We ran r2SCAN+D3(BJ)+SOC on LaH2I (No. 164) and found that its cell volume (Z = 2) is 166.3 Å³.

When Mg2SeTe (No. 156) is calculated with PET-MAD-S 1.6 (machine-learned potential), the cell volume is 119.5 Å³ and the number of formula units Z is 1.

We ran r²SCAN on 2H-barium manganite (No. 194) and found that its cell volume is 137.3 Å³ and its number of formula units Z is 2.

We ran r²SCAN on Ca3NaSbO6 (No. 5) and found that its cell volume is 305.4 Å³, its number of atoms in the cell is 22 and its volume per atom is 13.88 Å³.

We ran r²SCAN on SnAu2Cd (No. 6) and found that its cell volume is 83.83 Å³ and its number of formula units Z is 1.

We ran r2SCAN+rVV10 on ZrHfO (No. 10) and found that its cell volume is 92.61 Å³ and its number of atoms in the cell is 6.

We ran PBEsol on half-Heusler BiNiY and found that its cell volume is 260.9 Å³, its number of formula units Z is 4 and its volume per atom is 21.74 Å³.

We ran r²SCAN on Ni2MnTe3 (P63/mmc) and found that its cell volume is 248.2 Å³ and its number of formula units Z is 2.